At the hybrid DFT (HSE06) level, hydrogen in an interstitial position (H(i)) in chalcopyrite P2SiZn shows a transition level above valence band (+1/-1) of 1.34 eV and a transition level below conduction band (+1/-1) of 0.65 eV.
According to DD-RSH-CAM, a substitutional oxygen impurity at the arsenic site (O(As)) in skutterudite As3Ir has a transition level above valence band (0/-1) of 0.00 eV and a transition level below conduction band (0/-1) of 0.51 eV.
At the hybrid DFT (HSE06) level, a substitutional selenium impurity at the arsenic site (Se(As)) in barium strontium arsenide Ba2SrAs4 [Fdd2] (site 16b at 0.09 0.33 1.0) shows a transition level above valence band (+1/0) of 0.54 eV, a transition level below conduction band (+1/0) of 0.64 eV, a transition level above valence band (0/-1) of 0.74 eV and a transition level below conduction band (0/-1) of 0.44 eV.
At the DD-RSH-CAM level, a substitutional calcium impurity at the zirconium site (Ca(Zr)) in ferroelectric orthorhombic O2Zr shows a transition level above valence band (0/-2) of 1.79 eV and a transition level below conduction band (0/-2) of 4.65 eV.
At the r2SCAN with HSE06 band edges level, a vacant arsenic site (Vac(As)) in AsMgPSi [I212121] shows a transition level above valence band (+3/+2) of 0.12 eV, a transition level below conduction band (+3/+2) of 1.77 eV, a transition level above valence band (+2/+1) of 0.15 eV, a transition level below conduction band (+2/+1) of 1.74 eV, a transition level above valence band (+1/0) of 0.88 eV and a transition level below conduction band (+1/0) of 1.01 eV.
According to r2SCAN with HSE06 band edges, interstitial As in bixbyite In2O3 [Ia-3] has a transition level above valence band (+5/+3) of 0.55 eV, a transition level below conduction band (+5/+3) of 2.04 eV and a transition level below conduction band (+1/0) of 0.03 eV.
According to DD-RSH-CAM, a substitutional nitrogen impurity at the selenium site (N(Se)) in sodium thulium indium selenide Na3Tm2InSe6 [C2/m] (site 4i at 0.25 0 0.73) (remark: 4f levels left out) has a transition level above valence band (+1/-1) of 0.81 eV and a transition level below conduction band (+1/-1) of 1.86 eV.
At the hybrid DFT (HSE06) level, Ge vacancy in GeSiS3 [P21/c] (remark: further charges may be stable) shows a transition level above valence band (0/-2) of 1.18 eV and a transition level below conduction band (0/-2) of 1.71 eV.
At the hybrid DFT (HSE06) level, Sn vacancy in ilmenite-type TiSnO3 [R-3] shows a transition level above valence band (0/-1) of 0.01 eV, a transition level below conduction band (0/-1) of 1.88 eV, a transition level above valence band (-1/-2) of 0.06 eV and a transition level below conduction band (-1/-2) of 1.83 eV.
According to r2SCAN with HSE06 band edges, a substitutional phosphorus impurity at the selenium site (P(Se)) in AsRuSe [P21] (site 2a at 0.16 0.37 0.57) has a transition level above valence band (0/-1) of 0.02 eV and a transition level below conduction band (0/-1) of 1.67 eV.
According to r2SCAN with HSE06 band edges, a substitutional carbon impurity at the nitrogen site (C(N)) in calcium hafnium zirconium nitride Ca3HfZr2N6 [C2/m] (site 4i at 0.17 0 0.06) (remark: further charges may be stable) has a transition level above valence band (0/-1) of 0.60 eV and a transition level below conduction band (0/-1) of 0.81 eV.
At the hybrid DFT (HSE06) level, Al on Zn's site in YZn3N3 [P63/mmc] (site 2c at 1/3 2/3 0.25) shows a transition level above valence band (+1/0) of 1.84 eV and a transition level below conduction band (+1/0) of 0.00 eV.